Calculated properties

V2O5 in P212121 by r2SCAN+U -> total magnetic moment 0.00 μB/formula unit
Cr(BF4)F2 in #111 by r2SCAN+U -> total magnetic moment 0.00 μB/formula unit
Au2Al3Ge in #160 by DFT-r2SCAN -> total magnetic moment 0.00 μB/formula unit
zirconium triselenide in #11 by optB86b-vdW -> total magnetic moment 0.00 μB/formula unit
Sr2TaNbO6 in #124 by DFT-r2SCAN (remark: the magnetic order is undecided) -> total magnetic moment 0.13 μB/formula unit
BeB12N2 in #15 by r2SCAN+rVV10 -> total magnetic moment 0.00 μB/formula unit
AgPtF6 in #2 by r2SCAN+rVV10 -> total magnetic moment 0.00 μB/formula unit
Ba2Pd2In in #15 by DFT-r2SCAN -> total magnetic moment 0.00 μB/formula unit
TbTl3 in Pm-3m by DFT-PBEsol (remark: not the ground state) -> total magnetic moment 5.77 μB/formula unit
FeSbO3 in #8 by r2SCAN+U -> total magnetic moment 0.00 μB/formula unit
AlB4P4N in R3m by DFT-r2SCAN -> total magnetic moment 0.00 μB/formula unit
KNO3 in R3m by DFT-r2SCAN -> total magnetic moment 0.00 μB/formula unit
HgZn3Te4 in #215 by DFT-r2SCAN -> total magnetic moment 0.00 μB/formula unit
CeTiSbO6 in #149 by r2SCAN+U -> total magnetic moment 1.00 μB/formula unit
Sr2TiRuO6 in #87 by DFT-PBEsol -> total magnetic moment 0.00 μB/formula unit
CsAuS in Cmcm by r2SCAN+rVV10 -> total magnetic moment 0.00 μB/formula unit